When AgBC4N4 in P-43m (external pressure of 6 GPa) is calculated with HSE06+BSE, the binding energy of the lowest direct exciton is 1.721 eV, the energy of the lowest bright exciton is 4.298 eV and the refractive index at 589 nm with excitons is 1.778.

When the copper lead tin antimonide Cu27Pb2Sn24Sb4 in C2/m is calculated with r2SCAN, the volume is 19.4 Å³/atom.

When SmErNCl3 in C2/m is calculated with r²SCAN+rVV10 (remark: 4f levels left out), the energy above hull is 23 meV/atom and the density is 5.37 g/cm³.

When the (021) surface of β-Li5AlO4 is calculated with r2SCAN, the surface energy is 1.11 J/m2.